With DFT-r2SCAN, we obtain for tetragonal Sr3Ag2 (P4/mbm) an interband part of Im ε(ω) at a photon energy of 0.5 eV of 77, an interband part of Im ε(ω) at a photon energy of 0.75 eV of 50, an interband part of Im ε(ω) at a photon energy of 1 eV of 36, an interband part of Im ε(ω) at a photon energy of 1.25 eV of 23, an interband part of Im ε(ω) at a photon energy of 1.5 eV of 15 and an interband part of Im ε(ω) at a photon energy of 2 eV of 7.6.
With r2SCAN+rVV10, we obtain for tetragonal Tl4RhSbCl12 (P4/mmm) a calculated electronic band gap of 0.52 eV.